Simulation summary

- lanthanum ruthenium phosphide LaRu2P2 [I4/mmm, tetragonal]: PET-OMAD-S (machine-learned potential) cell volume (10 atoms) 170.7 Å³
- Fe3Ni5 [Cmmm]: GGA-PBEsol cell volume 171.0 Å³, number of atoms in the cell 16
- AlB3P4 [P-6m2]: PBE+D3(BJ) cell volume (Z = 1) 140.5 Å³
- SrAl2TiO6 [I-42m]: r²SCAN cell volume 197.8 Å³, number of formula units Z 2
- ordered Mo0.75W0.25S3 [P1, triclinic]: r²SCAN cell volume 405.4 Å³, number of atoms in the cell 16, volume per atom 25.34 Å³
- Mo3SSe5 [P3m1, trigonal]: optB88-vdW cell volume (Z = 1) 187.6 Å³, volume per atom 20.84 Å³
- cerium thorium rhodium antimonide CeThRh2Sb2 [P-4m2, tetragonal]: r²SCAN cell volume (6 atoms) 147.1 Å³, volume per atom 24.51 Å³
- palmierite (potassium lead sulfate): r²SCAN cell volume (hexagonal axes, Z = 3) 544.8 Å³
- Hf3Sn [P63/mmc]: r²SCAN cell volume 171.8 Å³, number of atoms in the cell 8
- FeCoNi2 [Pmmm]: GGA-PBEsol cell volume 42.35 Å³, number of atoms in the cell 4
- NiAuPb2 intermetallic [P-3m1, trigonal]: r2SCAN+rVV10 cell volume (4 atoms) 85.66 Å³, volume per atom 21.42 Å³
- copper nickel oxide CuNi3O6 [Cmmm, orthorhombic]: r2SCAN+U cell volume 183.8 Å³, number of atoms in the cell 20
- gallium antimonide: BEEF-vdW cell volume (8 atoms) 246.7 Å³
- magnesium silver arsenide MgAgAs [P4/nmm, tetragonal]: r²SCAN cell volume (Z = 2) 113.8 Å³
- Mg4Zn3O7 [C2/m]: r2SCAN+D3(BJ)-ATM cell volume 263.3 Å³, number of formula units Z 2
- Cd8GaSi [P1]: HSE cell volume 220.0 Å³, number of atoms in the cell 10